Computed values

Compound & Symmetry & Method & Result \\
\hline
Bi$_2$GaIn & P$\bar{4}$m2 & vdW-DF-cx & unit cell volume 113.8 Å³; number of formula units Z 1 \\
BPSi$_2$ & I$\bar{4}$2d & r²SCANh & unit-cell volume 242.1 Å³; number of formula units Z 4 \\
EuCd3Zn8 & I41/amd & PBE+U & unit cell volume 896.6 Å³; number of atoms in the cell 48 \\
Al$_4$C$_5$Hf$_2$ & R$\bar{3}$m & r2SCAN & unit-cell volume (hexagonal axes, Z = 3) 389.7 Å³ \\
As$_4$MgSi$_2$Zn & I$\bar{4}$ & HSEsol & unit-cell volume 352.8 Å³; number of atoms in the cell 16 \\
CoPdSi & F$\bar{4}$3m & PBEsol & volume of the conventional unit cell (Z = 4) 160.6 Å³ \\
La$_2$NbO$_7$Y & Ama2 & MACE-MPA-0 (machine-learned potential) & cell volume V 643.1 Å³; number of formula units Z 4; volume per atom 14.62 Å³ \\
HgMgSe$_{10}$ & C2/m & PBEsol & cell volume V 584.4 Å³; number of formula units Z 2 \\